{"compound": "YNi2Al", "space_group": "P63/mmc", "method": "r²SCAN", "ε1 at 633 nm": -2.2, "imaginary part of the dielectric constant at a wavelength of 633 nm": 15}
{"compound": "IrCa2N2", "space_group": "I4/mmm", "method": "r²SCAN", "ε1 at 633 nm": 10, "imaginary part of the dielectric constant at a wavelength of 633 nm": 11}
{"compound": "Bi2AuPdBa2", "space_group": "P-6m2", "method": "r²SCAN+rVV10", "ε1 at 633 nm": 1.4, "imaginary part of the dielectric constant at a wavelength of 633 nm": 15}
{"compound": "Bi4In2SrBa2", "space_group": "C2/m", "method": "r²SCAN+rVV10", "ε1 at 633 nm": 9.9, "imaginary part of the dielectric constant at a wavelength of 633 nm": 14}
{"compound": "Al6Rh5", "space_group": "Immm", "method": "r²SCAN", "ε1 at 633 nm": -4.4, "imaginary part of the dielectric constant at a wavelength of 633 nm": 21}
{"compound": "ordered Ta0.75Nb0.25Mn", "space_group": "Pmmm", "method": "r²SCAN", "ε1 at 633 nm": 21, "imaginary part of the dielectric constant at a wavelength of 633 nm": 37}
{"compound": "Zr4C2Te", "space_group": "R-3m", "method": "r²SCAN", "ε1 at 633 nm": -0.07, "imaginary part of the dielectric constant at a wavelength of 633 nm": 12}
{"compound": "Rh2LaGeN", "space_group": "Cmcm", "method": "r²SCAN", "ε1 at 633 nm": -1.1, "imaginary part of the dielectric constant at a wavelength of 633 nm": 15}
{"compound": "Pd4LaAs2", "space_group": "Cmmm", "method": "r²SCAN", "ε1 at 633 nm": -0.02, "imaginary part of the dielectric constant at a wavelength of 633 nm": 16}
{"compound": "AlZn3Ag3", "space_group": "P6_3/m", "method": "r²SCAN", "ε1 at 633 nm": -0.96, "imaginary part of the dielectric constant at a wavelength of 633 nm": 16}
{"compound": "Al5Ag3", "space_group": "Amm2", "method": "r²SCAN", "ε1 at 633 nm": -26, "imaginary part of the dielectric constant at a wavelength of 633 nm": 22}
{"compound": "Bi2AgCa", "space_group": "P4/nmm", "method": "r²SCAN+rVV10", "ε1 at 633 nm": -7.0, "imaginary part of the dielectric constant at a wavelength of 633 nm": 5.8}
{"compound": "Bi4PdNi2", "space_group": "C2/m", "method": "r²SCAN", "ε1 at 633 nm": -9.4, "imaginary part of the dielectric constant at a wavelength of 633 nm": 21}
{"compound": "RhCaP", "space_group": "I4_1md", "method": "r²SCAN", "ε1 at 633 nm": -3.3, "imaginary part of the dielectric constant at a wavelength of 633 nm": 16}
{"compound": "Ga8IrSc2", "space_group": "P4/mmm", "method": "r²SCAN", "ε1 at 633 nm": -2.5, "imaginary part of the dielectric constant at a wavelength of 633 nm": 30}
{"compound": "Sn2InGeTe4", "space_group": "P2/m", "method": "r²SCAN+rVV10", "ε1 at 633 nm": -13, "imaginary part of the dielectric constant at a wavelength of 633 nm": 48}
{"compound": "Hf4C2BiAs", "space_group": "P-6m2", "method": "r²SCAN", "ε1 at 633 nm": -3.1, "imaginary part of the dielectric constant at a wavelength of 633 nm": 17}
{"compound": "PtYb", "space_group": "Pnma", "method": "r²SCAN", "ε1 at 633 nm": 1.8, "imaginary part of the dielectric constant at a wavelength of 633 nm": 21}
{"compound": "SnInMg4", "space_group": "P4/mmm", "method": "r²SCAN", "ε1 at 633 nm": 24, "imaginary part of the dielectric constant at a wavelength of 633 nm": 5.9}
{"compound": "Ni2ScSb2", "space_group": "P4/nmm", "method": "r²SCAN", "imaginary part of the dielectric constant at a wavelength of 633 nm": 18}
{"compound": "In2Nb3ZrC2", "space_group": "P3m1", "method": "r²SCAN", "ε1 at 633 nm": 7.9, "imaginary part of the dielectric constant at a wavelength of 633 nm": 19}
{"compound": "MgCu8Zn2", "space_group": "Immm", "method": "r²SCAN", "ε1 at 633 nm": -18, "imaginary part of the dielectric constant at a wavelength of 633 nm": 5.3}
{"compound": "Al3Pt4ScCa2", "space_group": "P-4m2", "method": "r²SCAN", "ε1 at 633 nm": -7.8, "imaginary part of the dielectric constant at a wavelength of 633 nm": 12}
{"compound": "Au2SrAs4", "space_group": "Fddd", "method": "r²SCAN+rVV10", "ε1 at 633 nm": 19, "imaginary part of the dielectric constant at a wavelength of 633 nm": 9.7}